Calculated properties

With r2SCAN, we obtain for tetragonal Hf4FeCu [P4/mmm, no. 123] a volume of the conventional unit cell (Z = 1) of 108.8 Å³.

Calculations on RbBrF [I4/mmm] with HSE06 yield a cell volume V (12 atoms) of 331.3 Å³ and a volume per atom of 27.61 Å³.

Calculations on trigonal KY2S3 [P-3m1, no. 164] with r2SCAN+rVV10 yield a cell volume of 142.6 Å³, a number of formula units Z of 1 and a volume per atom of 23.76 Å³.

Calculations on CoV [Pm-3m] with PBEsol yield a unit cell volume (Z = 1) of 23.31 Å³.

With rVV10, we obtain for tetragonal Co2NiIn [I4/mmm, no. 139] a cell volume V of 107.3 Å³ and a number of formula units Z of 2.

With PET-OMat-S (machine-learned potential), we obtain for tetragonal Nb2MnAu9 [P4/mmm, no. 123] a cell volume V (12 atoms) of 215.5 Å³.

With r2SCAN, we obtain for cubic Fe6Pd2N [Fm-3m, no. 225] a conventional cell volume of 433.8 Å³ and a number of atoms in the cell of 36.

With SevenNet-l3i5 (machine-learned potential), we obtain for cubic SrF2 [Fm-3m] a unit-cell volume (12 atoms) of 201.4 Å³.

Calculations on normal spinel magnesium orthostannate with r2SCAN yield a unit cell volume of 630.0 Å³ and a number of formula units Z of 8.

With PBEsol, we obtain for monoclinic Lu4TiO4Se4 [C2/m, no. 12] a unit-cell volume (26 atoms) of 462.8 Å³.

With r2SCAN, we obtain for monoclinic Pd4CuGa [C2/m, no. 12] a volume of the unit cell (Z = 2) of 169.4 Å³.

With EAM (force field), we obtain for Zr2PdAl2 [P4/mbm] a cell volume V of 194.3 Å³ and a number of atoms in the cell of 10.

Calculations on trigonal Rh5Pd [P-3m1, no. 164] with r2SCAN yield a volume of the conventional unit cell (6 atoms) of 83.75 Å³.

With WC, we obtain for tetragonal AuCu2Zn [I-4m2, no. 119] a conventional cell volume of 106.4 Å³ and a number of atoms in the cell of 8.

With r2SCAN+rVV10, we obtain for orthorhombic potassium aluminate a cell volume V (Z = 16) of 900.3 Å³.

Calculations on ZrVPt2Se8 [P2/m] with rVV10 yield a unit cell volume (Z = 1) of 276.3 Å³.

With LDA, we obtain for hexagonal SnReSe4 [P-6m2, no. 187] a cell volume (Z = 1) of 128.6 Å³ and a volume per atom of 21.44 Å³.

With r2SCAN+U+rVV10, we obtain for LiMnBr4 [P-1] a unit-cell volume of 152.5 Å³, a number of formula units Z of 1 and a volume per atom of 25.41 Å³.

With r2SCAN, we obtain for tetragonal Pd4PtSnP [P4/mmm, no. 123] a unit cell volume of 109.8 Å³, a number of atoms in the cell of 7 and a volume per atom of 15.68 Å³.

With PBEsol, we obtain for orthorhombic Fe6CoPd [Amm2, no. 38] a unit cell volume (Z = 2) of 187.4 Å³ and a volume per atom of 11.71 Å³.

Calculations on trigonal Mg4Ni3O5(OH)2F2 [P3m1, no. 156] with r2SCAN+U yield a conventional cell volume (36 atoms) of 347.8 Å³ and a volume per atom of 9.660 Å³.

With r2SCAN+rVV10, we obtain for monoclinic NbOICl2 [C2, no. 5] a cell volume V of 514.4 Å³, a number of formula units Z of 4 and a volume per atom of 25.72 Å³.

Calculations on RhPS [P213] with HSE06 yield a conventional cell volume of 178.2 Å³ and a number of formula units Z of 4.

Calculations on orthorhombic Sn3PbSi2 [Imm2, no. 44] with HISS yield a cell volume (12 atoms) of 357.9 Å³ and a volume per atom of 29.83 Å³.